Computed values

1. HfTaB<sub>2</sub> (space group Amm2): RPA@r2SCAN enthalpy of formation -0.80 eV/atom
2. Ba2Au3Sn5 (space group C2/c): DFT-r2SCAN electric field gradient V<sub>zz</sub> at Ba 3.29 ×10²¹ V/m², EFG asymmetry parameter η at the Ba site 0.36, abs(C<sub>Q</sub>) for Ba 18.8 MHz, Ba NQR frequency ν<sub>NQR</sub> (highest line) 9.60 MHz
3. Sr<sub>3</sub>Pt<sub>2</sub>Sn<sub>7</sub> (space group Cmmm): DFT-r2SCAN wavelength of the reflectance dip 450 nm, reflectivity at the dip wavelength 45 %
4. Mo<sub>2</sub>V<sub>2</sub>S<sub>3</sub>Te<sub>5</sub> (space group P3m1), neutral point defect v<sub>S</sub> (site 2 of 3), 36-atom simulation cell: PBEsol+DMFT max. long-lived d moment (PM state) 1.213 μB, instantaneous d-shell moment (maximum over sites) 2.141 μB
5. CdUO2(TeO3)2 (space group C2/m): r2SCAN+SOC valence-band spin splitting 0.00 meV, coefficient α of the SOC-induced valence-band spin splitting 0.00 eV Å, SOC-induced conduction-band spin splitting 0.00 meV, conduction-band spin-splitting constant α 0.00 eV Å
6. SrZn2PtGe (space group I4mm), on the lattice of SrMg2PtGe: DFT (LDA) near-Fermi-level density of states (DOS, window half-width ≈ 0.2 eV) 0.498 states/eV per atom
7. a-As<sub>28</sub>Sb<sub>6</sub>Te<sub>52</sub>Se<sub>14</sub>: r2SCAN+rVV10 (remark: a learned potential made the glass) phonon heat capacity C<sub>v</sub>(500 K) in the harmonic approximation 0.233 J/(g K), phonon heat capacity C<sub>v</sub>(600 K) in the harmonic approximation 0.234 J/(g K)
8. CuGaTeSe (space group I2<sub>1</sub>2<sub>1</sub>2<sub>1</sub>): HSE06+SOC Seebeck coefficient α at 600 K without doping -557 μV/K, Seebeck coefficient α at 900 K without doping -362 μV/K
9. Ba<sub>2</sub>Pd<sub>6</sub>GaSi (space group C2/m): DFT-r2SCAN real part ε<sub>1</sub> of the complex permittivity for 633 nm light 3.4, Im(ε) at 633 nm 17
10. La<sub>4</sub>RuPt (space group C2/c): DFT-r2SCAN C<sub>46</sub> 0.7 GPa
11. Ti<sub>5</sub>AlSb<sub>2</sub> (space group I4/mcm), (1 0 1) surface plane, Ti termination above Sb: DFT-r2SCAN electron work function 3.86 eV
12. La2MgNi (space group P4/mmm): DFT-r2SCAN average net Bader charge per La atom 0.93 e, average net Bader charge per Mg atom -0.42 e, average net Bader charge per Ni atom -1.44 e